According to r²SCAN+rVV10 with HSE06 band edges, a Cl_S center in orthorhombic Ge₂S₃ (Pnma, #62) (Wyckoff position 4c at (0.18, 0.25, -0.0), growth conditions giving the defect its lowest formation energy) (remark: further charges may be stable) has a defect formation energy at the valence band maximum (q = +1) of -0.33 eV. At the r²SCAN + spin-orbit coupling level, orthorhombic inverse perovskite Ca₃GeO (Pnma, #62) (remark: The undoped crystal's own electrons and holes change the coefficient by 10 μV/K or more up to 10¹⁸ per cm³ at 600 K and up to 10¹⁹ at 900 K, and the second set's often at heavier doping and lower temperature too. Those values hang on the gap, and on giving electrons and holes the same relaxation time. r2SCAN usually makes a gap too narrow. HSE06 gives these bands a gap of 0.65 eV) shows an intrinsic σ/τ along c at room temperature of 0.00073 ×10¹⁸ per Ω m s, an intrinsic σ/τ along c at 600 K of 0.093 ×10¹⁸ per Ω m s and an intrinsic σ/τ along c at 900 K of 0.62 ×10¹⁸ per Ω m s. According to r2SCAN meta-GGA, orthorhombic Y₂Ga₃ (Fdd2, #43) has a wavelength of the reflectance dip of 400 nm and a reflectivity at the dip wavelength of 46 %. According to r²SCAN+U, Sr2NpO4 (Pbam) has a VBM offset between the two spin channels of 1.68 eV and an E_CBM(opposite spin) − E_CBM of 0.40 eV. According to r²SCAN with HSE06 band edges, a Se_Sb center in tetragonal Ti₂FePtSb₂ (I4̄2d, #122) (in the growth environment that most promotes this defect) (remark: further charges may be stable) has a defect formation energy at the valence band maximum (q = +1) of 0.89 eV and a defect formation energy at the valence band maximum (q = 0) of 2.40 eV. According to DFT (PBEsol), trigonal Al₃BN₃P (P3m1, #156) (remark: without LO-TO splitting) has a highest optical phonon frequency at Γ of 909 1/cm. According to r²SCAN+rVV10, Ba2ScZrSe6 (Fm-3m) has an unscreened plasma frequency of 2.29 eV, an rms electron group velocity at EF of 4.00 ×10⁵ m/s and an electrical resistivity times electron MFP of 37.7 ×10⁻¹⁶ Ω m². At the r2SCAN meta-GGA level, tetragonal MgIr₈ (I4/mmm, #139) shows an unscreened plasma frequency of 3.86 eV, an rms electron group velocity at EF of 3.12 ×10⁵ m/s, an electrical resistivity times electron MFP of 11.4 ×10⁻¹⁶ Ω m², a smallest intraband plasma frequency of 3.16 eV, a ħω_p (max) of 4.98 eV and a ρ0λ along the best axis of 7.41 ×10⁻¹⁶ Ω m². According to r2SCAN meta-GGA, orthorhombic La₄O₄Se₃ (Amm2, #38) has a highest linear electro-optical (Pockels) coefficient of 10.3 pm/V, a maximum electro-optic figure of merit n³r of 310 pm/V and a max. EO figure of merit n³r/εr (εr parallel to the field) of 23.4 pm/V. At the r²SCAN shifted to the HSE06 gap level, triclinic Li₃Pu₂Cl₈ (P1̄, #2) shows a static refractive index n(0) of 2.71, a clamped-ion dielectric permittivity ε(∞) of 7.36, a n at 589 nm of 1.87, a long-wavelength birefringence of 1.987, a birefringence Δn at 589 nm of 0.211 and a threshold energy for direct absorption of 1 per micrometer of 0.42 eV. At the r²SCAN+rVV10 with HSE06 band edges level, the Pnma Ca₂Si (001)/P2₁ Te₂O₅ (100) heterointerface shows an Ev(Ca₂Si) - Ev(Te₂O₅) of 3.63 eV and an Ec(Ca₂Si) - Ec(Te₂O₅) of 0.97 eV. According to r2SCAN meta-GGA, orthorhombic Na₂MgCl₄ (Pbam, #55) has a Mg NQCC (absolute value) of 3.92 MHz and a highest zero-field quadrupole resonance frequency of the Mg nuclei of 1.12 MHz. At the HSE06 hybrid DFT level, the Ag 3d5/2 XPS peak of orthorhombic silver selenate (Fddd, #70) shows a core-level binding energy referenced to the VBM of 364.00 eV. According to DFT-LDA, trigonal Ta₁₀Ge₇ (101̄1) (P3̄1m, #162) (8.4 Å thick) has a density of states within about 0.2 eV of the Fermi energy of 0.543 states/eV per atom. At the r²SCAN+U level, V2OF5 (P1) shows a C44 of 65.4 GPa, a C55 of 69.4 GPa, a C66 of 43.9 GPa, a C14 of 42.0 GPa, a C15 of -0.7 GPa and a C16 of -2.4 GPa. According to r²SCAN+rVV10, hexagonal Cu₃BrCl₃ (P6₃/m, #176) has a shortest Cu–Cl distance of 2.25 Å and a shortest Cu–Br distance of 2.40 Å.